DFT results

- RuPt (P4/mmm), strained +4.5% in shear between [100] and [001]: PET-OMAD-S (machine-learned potential) (remark: without LO-TO splitting) maximum zone-center phonon frequency (no LO-TO splitting) 220 1/cm
- YRhO3 (Pnma), at 600 K: r²SCAN phonon thermal conductivity in the a direction inside one 100 nm grain 2.9 W/m-K, lattice contribution to the thermal conductivity along b within one grain of size 100 nm 2.2 W/m-K, grain-interior phonon thermal conductivity parallel to c at 100 nm grain size 1.9 W/m-K
- Nb6FeIn (Pm-3): r²SCAN partial DOS of Nb 4d states at E$_{F}$ per eV and Nb atom 0.94, partial DOS of Fe 3d states at E$_{F}$ per eV and Fe atom 0.41, partial DOS of In 5s states at E$_{F}$ per eV and In atom 0.026, partial DOS of In 5p states at E$_{F}$ per eV and In atom 0.19
- Sc$_{4}$Ag$_{2}$GaAl (R$\bar{3}$m): r²SCAN Sc 3d PDOS per atom integrated over occupied states 1.8, occupied Sc 3d band center relative to the Fermi level -1.79 eV, Ag 4d PDOS per atom integrated over occupied states 9.7, occupied Ag 4d band center relative to the Fermi level -5.39 eV, Ga 4s PDOS per atom integrated over occupied states 1.3, occupied Ga 4s band center relative to the Fermi level -6.48 eV
- Sr$_{2}$Fe(BO$_{3}$)$_{2}$ (C2/m): r2SCAN+U average partial charge on strontium by Bader partitioning 1.64 e, average partial charge on iron by Bader partitioning 1.50 e, average partial charge on boron by Bader partitioning 2.39 e, average partial charge on oxygen by Bader partitioning -1.59 e
- barium pentatitanate (BaTi$_{5}$O$_{11}$) (P2$_{1}$/c): r²SCAN phonon mean free path at 50% cumulative lattice thermal conductivity at 300 K (BTE, r2SCAN) 19.8 nm, proportion of heat-carrying phonon scattering due to four-phonon interactions in an r2SCAN BTE calculation at 300 K 9.3 %
- Bi$_{2}$SnTe (I$\bar{4}$2d): DFT-LDA lowest optical-branch frequency at the BZ center (negative for an imaginary mode) -37.78 1/cm
- potassium hexahydroxoplumbate(IV) (K$_{2}$Pb(OH)$_{6}$) (R$\bar{3}$), small electron polaron: r²SCAN self-trapping energy E$_{ST}$ 0.47 eV, level depth from the CBM (E$_{CBM}$ − E) 1.79 eV, distortion energy E$_{dist}$ 1.32 eV, activation energy for hopping 0.40 eV